Compound; Symmetry; Functional; Result
Au3Al; Pm-3m, #221; r²SCAN; "volume of the unit cell 67.20 Å³; number of atoms in the cell 4"
AuCu2Zn; P4/mmm, #123; HSE06; volume of the unit cell (Z = 1) 55.92 Å³
Ga3BN2P2; P-4m2, #115; MACE-MPA-0 (machine-learned potential); "volume of the unit cell 110.6 Å³; number of atoms in the cell 8"
Cd3BiPAs2; P-6m2, #187; r²SCAN; "volume of the unit cell (Z = 1) 213.0 Å³; volume per atom 30.42 Å³"
CsBiSSe; R3m, #160; HSE06; "volume of the unit cell (hexagonal axes) 387.4 Å³; number of formula units Z 3"
LaScNiP2; P63mc, #186; MACE-MPA-0 (machine-learned potential); "volume of the unit cell 189.7 Å³; number of formula units Z 2"
KSrSb; F-43m, #216; PBEsol; volume of the unit cell (Z = 4) 498.2 Å³
LiCaSn2; F-43m; MACE-MPA-0 (machine-learned potential); "volume of the unit cell (Z = 4) 432.0 Å³; volume per atom 27.00 Å³"
SrPd2Ga3; P6/mmm; vdW-DF3-opt1; "volume of the unit cell 110.3 Å³; number of formula units Z 1"
Ag2HgSiSe2S2; C2, #5; r2SCANh; volume of the unit cell (16 atoms) 384.5 Å³
CuGaSi2O6; R32, #155; SevenNet-0 (machine-learned potential); "volume of the unit cell (hexagonal axes) 264.0 Å³; number of atoms in the cell 30"
Hf10Zn4AlGa; Cmmm, #65; r2SCAN+rVV10; "volume of the unit cell 597.8 Å³; number of formula units Z 2"